Compound; Symmetry; Theory; Result
MnRhPdIn; P21/m; r²SCAN; "cell volume 250.9 Å³; number of atoms in the cell 16; volume per atom 15.68 Å³"
ordered In0.2Ga0.8P0.4Sb0.6; Imm2; GGA-PBEsol; "cell volume (20 atoms) 516.6 Å³; volume per atom 25.83 Å³"
Cr-Fe-Co-Zn compound CrFeCoZn; F-43m; PET-OMat-S (machine-learned potential); unit cell volume (Z = 4) 196.7 Å³
YAgTiS4; Imma; r²SCAN; unit-cell volume (28 atoms) 618.7 Å³
GaS; R3m; PET-MAD-S 1.6+D3(BJ) (machine-learned potential); "unit cell volume (hexagonal axes, Z = 6) 256.2 Å³; volume per atom 21.35 Å³"
B2InLuO6; R-3; PET-OMAD-S (machine-learned potential); "unit cell volume (hexagonal axes) 330.8 Å³; number of formula units Z 3"
Rh2Co4AlGa5; I4/mmm; GGA-PBEsol; "unit cell volume 290.2 Å³; number of atoms in the cell 24"
PbMg2H6 (lead magnesium hydride); P4/mmm; GGA-PBEsol; unit cell volume (9 atoms) 113.4 Å³
FeB-type SiTi; -; HSEsol; cell volume V (Z = 4) 114.2 Å³
CuNi3In4; Im-3m; MACE-MPA-0 (machine-learned potential); volume of the unit cell (Z = 2) 255.2 Å³
V-Cr compound VCr2; I4/mmm; r²SCAN; "cell volume V 76.56 Å³; number of formula units Z 2"
ordered Al0.75Ga0.25P0.5As0.5; Amm2; PET-OMAD-S (machine-learned potential); unit-cell volume (16 atoms) 345.2 Å³